Simulation summary

HSE06 on a learned potential's paths predicts that vacancy-mediated zinc self-diffusion in zinc borate phosphate (Zn₃(BO₃)(PO₄)) [Cm, monoclinic] (ion charge: 2, path: the easiest) has a diffusion energy barrier of 0.79 eV.
HSE gives Cu migration by the interstitial mechanism in SiC [P63mc] (4H, charge +1) a barrier to long-range migration in three dimensions of 1.65 eV.
RPA+ on HSE06's orbitals predicts that bromine hopping between interstitial positions in zinc-blende boron monoarsenide (charge state +1) (remark: this method missed its lab check) has an E_mig for diffusion in three dimensions of 1.17 eV.
r²SCAN gives zinc hopping between interstitial positions in bulk 2H-moly disulfide (charge state +2) (remark: this method missed its lab check) an E_mig (within the (0 0 1) plane) of 0.49 eV.
RPA+ on HSE06's orbitals predicts that N migration by the interstitial mechanism in HfZrO4 (ordered ferroelectric, charge +3) (remark: this method missed its lab check) has a ΔEm ([1 1̄ 0] direction) of 1.15 eV.
HSE06 on a learned potential's paths gives barium hopping between interstitial positions in scheelite-type barium molybdate(VI) (ion charge: 2, path: the easiest) a diffusion energy barrier of 0.16 eV.
RPA+ on HSE06's orbitals predicts that Zn migration by the interstitial mechanism in BN (zinc-blende, charge +2) (remark: this method missed its lab check) has an E_mig for diffusion in three dimensions of 1.54 eV.
r²SCAN gives tungsten hopping between interstitial positions in wurtzite gallium mononitride (charge state +2, unpaired electrons: 2) an E_mig within the (0 0 1) plane of 1.07 eV and an upper-bound migration barrier for 3D percolation of 1.53 eV.
RPA+ on HSE06's orbitals gives Ca migration by the interstitial mechanism in ZnTe (zinc-blende, charge +2) (remark: this method missed its lab check) an E_mig for diffusion in three dimensions of 1.37 eV.
r2SCAN on a learned potential's paths predicts that vacancy-mediated calcium self-diffusion in CaCuIn₂ [Cmcm, orthorhombic] (path: the easiest) has a diffusion energy barrier of 1.23 eV.
r²SCAN gives hydrogen hopping between interstitial positions in fcc iridium a barrier to long-range migration in three dimensions of 0.29 eV.
HSE predicts that Cl migration by the interstitial mechanism in GaAs (zinc-blende, charge +1) (remark: not checked against measurements) has an E_mig for diffusion in three dimensions of 1.22 eV.
r²SCAN gives zinc hopping between interstitial positions in α-quartz silicon(IV) oxide (charge state +2) (remark: this method missed its lab check) a ΔEm ([0 0 1] direction) of 0.10 eV.
r2SCAN on a learned potential's paths gives Pb migration by the interstitial mechanism in Pb4ZrTi3O12 [I4mm] (charge: 2, path: the easiest) a diffusion energy barrier of 0.12 eV.
r2SCAN on a learned potential's paths gives vacancy-mediated copper self-diffusion in epsilon1-tricopper germanide (path: the easiest) a diffusion energy barrier of 0.49 eV.
r²SCAN gives chlorine hopping between interstitial positions in zinc-blende gallium monophosphide (charge state -1) a barrier to long-range migration in three dimensions of 0.64 eV.
RPA+ on r2SCAN's orbitals gives vacancy-mediated germanium self-diffusion in rutile germanium(IV) oxide (charge state -4) (remark: not checked against measurements) a 2NN hop barrier (d = 3.43 Å) of 3.08 eV.
r²SCAN predicts that chlorine hopping between interstitial positions in bixbyite diindium trioxide (charge state +1) has a barrier to long-range migration in three dimensions of 1.39 eV.
HSE gives silver hopping between interstitial positions in rutile tin(IV) oxide (charge state +2, unpaired electrons: 1) a barrier to migration in the [0 0 1] direction of 0.40 eV.
RPA+ on HSE06's orbitals gives diffusion of the As_Si-v_Si complex in diamond-cubic elemental silicon (charge state -1, unpaired electrons: 2) (remark: If the spin changes on the way, to 0 unpaired electrons, the barrier in r2SCAN could be as low as 1.15 eV; If the spin changes on the way, to 0 unpaired electrons, the barrier in HSE06 could be as low as 1.19 eV; The program warned of gap_may_close and lost_moment; this method missed its lab check) an E_mig for diffusion in three dimensions of 1.31 eV.
HSE06 on a learned potential's paths predicts that vacancy-mediated barium self-diffusion in monoclinic dibarium titanate (ion charge: 2, path: the easiest) has a diffusion energy barrier of 1.50 eV.
r2SCAN on a learned potential's paths predicts that vacancy-mediated barium self-diffusion in Ba₄PtO₆ [R3̄c, rhombohedral] (ion charge: 2, path: the easiest) has a diffusion energy barrier of 1.32 eV.
r2SCAN on a learned potential's paths predicts that vacancy-mediated gallium self-diffusion in gallium orthoniobate (GaNbO₄) [C2/m, monoclinic] (ion charge: 3, path: the easiest) has a diffusion energy barrier of 1.56 eV.
r2SCAN on a learned potential's paths gives Mn migration by the vacancy mechanism in Mn5Ga3 [Cmmm] (path: the easiest) a diffusion energy barrier of 0.99 eV.